DFT results

Q: What does r²SCAN+rVV10 give for trigonal YHfSnN3 (P3m1)?
A: The cell volume V is 376.1 Å³ and the number of formula units Z is 4.

Q: What does r²SCAN give for orthorhombic Th4NiGe8 (Pmm2)?
A: The cell volume V is 286.7 Å³ and the number of atoms in the cell is 13.

Q: What does GGA-PBE give for triclinic Fe2OBr4 (P1)?
A: The cell volume V is 587.6 Å³, the number of atoms in the cell is 14 and the volume per atom is 41.97 Å³.

Task: estimate the PBE+D3(BJ) result for trigonal TiSnSe4 (P-3m1).
Answer: cell volume V (Z = 1) 139.4 Å³

Q: What does HSEsol give for VMoN (Imma)?
A: The cell volume V (12 atoms) is 128.3 Å³ and the volume per atom is 10.69 Å³.

Task: estimate the WC result for trigonal GaAlNAs (P3m1).
Answer: cell volume V 66.14 Å³ and number of atoms in the cell 4

Task: estimate the r²SCAN result for rhombohedral Ti5N3H2 (R-3m).
Answer: cell volume V (hexagonal axes, 30 atoms) 281.4 Å³

Task: estimate the SevenNet-0 (machine-learned potential) result for VNi (Pm-3m).
Answer: cell volume V (2 atoms) 23.67 Å³ and volume per atom 11.84 Å³

Task: estimate the r²SCAN result for orthorhombic MnB4 (manganese tetraboride) (Pnnm).
Answer: cell volume V (Z = 2) 72.00 Å³

Q: What does r²SCAN give for cubic ThAu2In (Fm-3m)?
A: The cell volume V (Z = 4) is 364.8 Å³.

Task: estimate the r²SCAN+D3(BJ) result for NbTe2 (P-6m2).
Answer: cell volume V 319.8 Å³ and number of atoms in the cell 12

Q: What does rVV10 give for monoclinic C10H8I2N2Pd (C2/c)?
A: The cell volume V is 1172 Å³ and the number of atoms in the cell is 92.

Task: estimate the r²SCAN result for orthorhombic LiAgCuTaTe4 (P222).
Answer: cell volume V 252.3 Å³, number of atoms in the cell 8 and volume per atom 31.54 Å³

Q: What does r²SCAN give for LaCoO3 (Pnma)?
A: The cell volume V (Z = 4) is 220.6 Å³.

Q: What does r²SCAN give for orthorhombic Mn3O4 (trimanganese tetraoxide) (Cmmm)?
A: The cell volume V (14 atoms) is 154.8 Å³ and the volume per atom is 11.06 Å³.

Task: estimate the GGA-PBEsol result for rhombohedral ZrTaC2 (R-3m).
Answer: cell volume V (hexagonal axes, Z = 6) 282.9 Å³

Task: estimate the GGA-PBE result for orthorhombic ordered PbZr0.5Ti0.5O3 (Pmm2).
Answer: cell volume V 143.4 Å³, number of atoms in the cell 10 and volume per atom 14.34 Å³

Q: What does r²SCAN give for orthorhombic ordered Ta1.5Nb0.5Ru (Cmmm)?
A: The cell volume V (12 atoms) is 195.7 Å³.

Q: What does r²SCAN give for orthorhombic Ca5In2 (Ibam)?
A: The cell volume V (28 atoms) is 929.9 Å³.

Q: What does r²SCAN give for K3RbCl4 (Cmmm)?
A: The cell volume V (16 atoms) is 518.8 Å³.

Q: What does r²SCAN give for trigonal Mg2Hf4CN (P-3m1) (remark: doubtful)?
A: The cell volume V (8 atoms) is 141.0 Å³.

Q: What does r²SCAN give for triclinic Bi2SnO6 (P-1)?
A: The cell volume V (Z = 2) is 244.6 Å³.

Task: estimate the HSE06 result for cubic GeO (germanium(II) oxide) (P213).
Answer: cell volume V 115.3 Å³ and number of formula units Z 4

Q: What does LDA give for monoclinic InSbV2O8 (P2)?
A: The cell volume V is 204.7 Å³ and the number of atoms in the cell is 12.